First-principles data

LiCaCuSiS4 [P21/c] / a symmetry test for piezoelectricity / max. harvester FoM e31,f²/ε: 0.0 GPa / piezoelectric d coefficient for hydrostatic loading: 0.0 pC/N / maximum shear piezoelectric coefficient: 0.0 pC/N / highest piezoelectric coupling k² for thickness-shear vibration: 0.0 %
C₂₃H₃₄O₃ [P1, triclinic] / r2SCAN+rVV10 / shear modulus G: 4.3 GPa / Young's modulus: 11.6 GPa / transverse contraction ratio: 0.36 / mass density: 1.27 g/cc / K: 12.4 GPa / elastic anisotropy index Aᵁ: 3.5
BaSrCuGeSi₂ [Fmmm, orthorhombic] / DFT-r2SCAN / reflectance at 450 nm: 40 % / reflectance at 550 nm: 42 % / reflectance at 633 nm: 40 % / reflectance at 650 nm: 40 %
AgAlS₂O₈ [C2/m, monoclinic] / DFT-r2SCAN / cell volume per atom: 12.0 Å^3/atom
Hf4AlSi [I422] / DFT-r2SCAN (remark: metallic, and in good metals electrons carry most of the heat) / Pugh's ratio B/G: 1.51 / speed of longitudinal sound waves: 4.75 km/s / transverse elastic wave velocity vt: 2.82 km/s / average elastic wave velocity vm: 3.12 km/s / θD: 346 K / κ_min: 0.80 W/m·K
YNi2Si [Pnma], (100) surface, ending in Y over Si / DFT-r2SCAN / perpendicular relaxation of the outermost yttrium atoms away from the slab's central plane: -0.13 Å
Fe₂Mo₃O₁₂ [Pbcn, orthorhombic] / HSE06, on the structure from r2SCAN+U+rVV10 / high-frequency dielectric constant: 3.68
orthorhombic URe₂ / DFT-r2SCAN / bandwidth of hyperbolic dispersion: 0.00 eV / interband ε2 averaged over 800–2500 nm: 76
CrFe₂Zn [Cmmm, orthorhombic] / DFT-r2SCAN / smallest chromium–chromium separation d_min: 2.47 Å / smallest iron–iron separation d_min: 2.47 Å / smallest zinc–zinc separation d_min: 2.47 Å
LaTiAlGe2 [I-4m2] / PET-OMat-S (machine-learned potential) / cell volume per atom: 20.4 Å^3/atom
CsLiMnSe2 [I-4m2] / r2SCAN with spin–orbit coupling / magnetocrystalline anisotropy constant: 0.16 MJ/m³ / E_MAE: 0.13 meV per magnetic atom
YPuS₃ [Pnma, orthorhombic] / DFT-HSE06 / calculated smallest direct gap: 1.21 eV
Mn₃Al₁₀ [P6₃/mmc, hexagonal] / DFT-r2SCAN / highest magnetic moment on any atom: 2.35 Bohr magnetons / μ_0M_s: 0.00 T / spin polarization ratio at the Fermi energy (absolute value): 0.00 % / magnetic energy difference ΔE = E_other − EFM (lowest-energy other order): -35 meV per magnetic atom
C₂H₄N₂O₄ [P1̄, triclinic] / r2SCAN+rVV10 / shear modulus G: 6.6 GPa / Young's modulus: 17.3 GPa / transverse contraction ratio: 0.32 / mass density: 1.79 g/cc / K: 14.8 GPa / elastic anisotropy index Aᵁ: 6.6
Na2Cu2B12O21 [C2/c] / DFT-r2SCAN / 11 component of the elastic stiffness tensor in Voigt notation: 49.3 GPa / 12 component of the elastic stiffness tensor in Voigt notation: 20.6 GPa / 13 component of the elastic stiffness tensor in Voigt notation: 11.2 GPa / 22 component of the elastic stiffness tensor in Voigt notation: 41.0 GPa / 23 component of the elastic stiffness tensor in Voigt notation: 12.0 GPa / 33 component of the elastic stiffness tensor in Voigt notation: 160 GPa
LuSiNO₂ [Imma, orthorhombic] / MACE-MPA-0 (machine-learned potential) (remark: without LO-TO splitting) / highest-frequency Γ mode without LO–TO splitting: 857 cm⁻¹
MgLaIrSi₂ (100) [I4̄m2, tetragonal], 6.2 Å thick layer / DFT-HSE06 / average DOS within approximately ±0.2 eV of the Fermi level: 0.364 states/eV per atom
ZrBi (010) [Cmcm, orthorhombic], Bi termination above 2 Bi / DFT-r2SCAN / vacuum work function: 4.33 eV
Y6CSe3S2 [C2/m] / DFT-r2SCAN / maximum ρλ over the transport axes: 30.8 ×10⁻¹⁶ Ω m²
Pd₄Ag₃Au [I4/mmm, tetragonal] / DFT-r2SCAN / N(EF) with SOC: 0.43 per eV per atom
Rb₄P₂Se₉ [C2/c, monoclinic] / DFT-HSE06 / calculated smallest direct gap: 2.38 eV / calculated SOC-corrected band gap: 2.37 eV
Ce₂Y₂CI₅ [C2/m, monoclinic] / r2SCAN+rVV10 / net spin moment: 0.00 μB per atom
Al₀.₄₃₇₅Ga₀.₅₆₂₅N/In₀.₀₆₂₅Ga₀.₉₃₇₅N interface, (0001) orientation, at the in-plane lattice constant of GaN / HSE06 with spin–orbit coupling (remark: this method failed a lab check: barrier for holes) / VBO (Al₀.₄₃₇₅Ga₀.₅₆₂₅N − In₀.₀₆₂₅Ga₀.₉₃₇₅N): -0.373 eV
ScNi₇ [P6̄m2, hexagonal] / DFT-r2SCAN / bare conduction-electron plasma energy Ep: 3.77 eV / smallest eigenvalue of the unscreened plasma frequency tensor: 3.37 eV / lowest plasmon energy: 10.71 eV / −ε1/ε2 at 633 nm: 0.56 / solar absorptance at zero transmittance: 34 % / visible light transmittance of a 10 nm film: 28 %
AuAs₂ [Pa3̄, cubic] / DFT-r2SCAN / bare conduction-electron plasma energy Ep: 5.02 eV / lowest plasmon energy: 17.92 eV / solar absorptance at zero transmittance: 41 % / visible light transmittance of a 10 nm film: 17 % / interband ε2 averaged over 800–2500 nm: 27
NiAs-type ScTe [P63/mmc] / r2SCAN+rVV10 / mean Bader charge on scandium atoms: 1.47 e / mean Bader charge on tellurium atoms: -1.47 e
rutile-type CrO₂ / rev-vdW-DF2+U / average DOS within approximately ±0.2 eV of the Fermi level: 0.139 states/eV per atom / electron spin polarization in an energy window around EF: 100 % / max. atomic spin moment ms: 2.423 Bohr magnetons
Mg2Pt4CuSi3 [P-4m2] / DFT-r2SCAN / mean Bader atomic volume of magnesium: 6.3 Å3 / mean Bader atomic volume of platinum: 24.9 Å3 / mean Bader atomic volume of copper: 12.3 Å3 / mean Bader atomic volume of silicon: 12.5 Å3
Rb₃Ag₂CrF₉ [P3̄m1, trigonal] / r2SCAN+U / EFG Vzz (Ag): -0.14 ×10²¹ V/m² / Ag quadrupolar asymmetry parameter ηQ: 0.00 / EFG Vzz (Cr): 0.09 ×10²¹ V/m² / Cr quadrupolar asymmetry parameter ηQ: 0.00 / Cr NQCC (absolute value): 0.344 MHz / highest nuclear quadrupole resonance frequency of chromium: 0.172 MHz
MnPd₃Pt₂ [Cmmm, orthorhombic] / DFT-r2SCAN / 44 component of the elastic stiffness tensor in Voigt notation: 83.1 GPa / 55 component of the elastic stiffness tensor in Voigt notation: 101 GPa / 66 component of the elastic stiffness tensor in Voigt notation: 99.2 GPa
MnRhAsO [Pmmn, orthorhombic], parallel magnetic moments / WC / net spin moment: 1.07 μB per atom
MgZr2Rh2 [P4/mbm] / DFT-r2SCAN / Zr NQCC (absolute value): 21.1 MHz / highest nuclear quadrupole resonance frequency of zirconium: 5.75 MHz / EFG Vzz (Rh): 5.35 ×10²¹ V/m² / Rh quadrupolar asymmetry parameter ηQ: 0.55